DFT results

At the Meep, on r²SCAN+U with the gap of HSE06 level, Zr4TiO5 (space group P31m) shows a wire-grid extinction ratio at 365 nm of 28.3 dB and a wire-grid transmittance at 365 nm of 66 %.
According to Meep, on r²SCAN, post-perovskite CaIrO3 has a wire-grid extinction ratio at 365 nm of 10.5 dB and a wire-grid transmittance at 365 nm of 77 %.
At the Meep, on r²SCAN level, ScAgSn (space group F-43m) (gap: HSE06, wavelength: 365, period: 100, width: 30, height: 150) shows a wire-grid extinction ratio at 365 nm of 31.3 dB and a wire-grid transmittance at 365 nm of 65 %.
According to Meep, on r²SCAN, W2Os2N (space group R-3m) has a wire-grid extinction ratio at 365 nm of 48.6 dB and a wire-grid transmittance at 365 nm of 57 %.
According to an index that was given by hand, MoGeSi (space group P4/nmm) (gap: HSE06, wavelength: 365, period: 100, width: 30, height: 150) (remark: a lower bound, with an index that was given by hand) has a wire-grid extinction ratio at 365 nm of 67.6 dB.
At the Meep, on r²SCAN level, NaMg9Ag2 (space group I41/amd) shows a wire-grid extinction ratio at 365 nm of 18.7 dB and a wire-grid transmittance at 365 nm of 73 %.
According to Meep, on r²SCAN, PrPdSb (space group P63/mmc) has a wire-grid extinction ratio at 365 nm of 29.6 dB and a wire-grid transmittance at 365 nm of 65 %.
According to Meep, on r²SCAN with the gap of HSE06, ZnGa4As4S (space group R3m) has a wire-grid extinction ratio at 365 nm of 26.5 dB and a wire-grid transmittance at 365 nm of 66 %.
At the Meep, on r²SCAN level, Sc2TaC2 (space group C2/c) shows a wire-grid extinction ratio at 365 nm of 21.3 dB and a wire-grid transmittance at 365 nm of 66 %.